When C10H2N4O8Pb3 in #15 is calculated with r²SCAN+rVV10, the cell volume (108 atoms) is 1392 Å³ and the volume per atom is 12.89 Å³.

We ran PET-OMat-S (machine-learned potential) on LaNiCuGa in #160 and found that its unit-cell volume (hexagonal axes, 12 atoms) is 229.4 Å³.

We ran PET-MAD-S 1.6 (machine-learned potential) on PbSi3C2Ge2 in #35 and found that its unit-cell volume is 272.1 Å³ and its number of formula units Z is 2.

We ran DFT-r2SCAN on CoNi5 in Amm2 and found that its unit cell volume (Z = 2) is 126.5 Å³ and its volume per atom is 10.54 Å³.

When LaScS3 in #63 is calculated with MACE-MPA-0 (machine-learned potential), the cell volume is 445.0 Å³ and the number of formula units Z is 4.

We ran MS-B86bl on Sn4PbHgSe6 in #12 and found that its unit cell volume is 651.7 Å³ and its number of atoms in the cell is 24.

We ran DFT-r2SCAN on K2S2O6 in #150 and found that its unit cell volume (30 atoms) is 520.8 Å³.

When Fr2CaCl4 in #139 is calculated with MS0, the volume of the conventional unit cell (Z = 2) is 521.0 Å³ and the volume per atom is 37.22 Å³.

When Sr8Ca in #139 is calculated with PET-OMat-S (machine-learned potential), the unit cell volume is 960.2 Å³, the number of formula units Z is 2 and the volume per atom is 53.34 Å³.

When InNH2 in #160 is calculated with PBEsol+D3, the unit cell volume (hexagonal axes, Z = 3) is 148.1 Å³.

We ran DFT-PBEsol on Cd2Hg4Se3S3 in #1 and found that its unit cell volume is 321.8 Å³ and its number of formula units Z is 1.

When ordered Zr0.5Ti0.5PdSi in #160 is calculated with PET-OMat-S (machine-learned potential), the unit cell volume (hexagonal axes) is 321.9 Å³, the number of atoms in the cell is 18 and the volume per atom is 17.89 Å³.

We ran DFT-r2SCAN on TiWRu4Al2 in P4/mmm and found that its cell volume V is 111.7 Å³, its number of atoms in the cell is 8 and its volume per atom is 13.96 Å³.

When ordered Ga0.5Al0.5As in #8 is calculated with PET-OMAD-S (machine-learned potential), the unit-cell volume (24 atoms) is 548.0 Å³.

When CaRuN3 in Cmcm is calculated with MACE-MPA-0 (machine-learned potential), the conventional cell volume is 282.1 Å³ and the number of atoms in the cell is 20.

When KCaZrNbO6 in #216 is calculated with SevenNet-l3i5 (machine-learned potential), the unit-cell volume is 556.3 Å³ and the number of formula units Z is 4.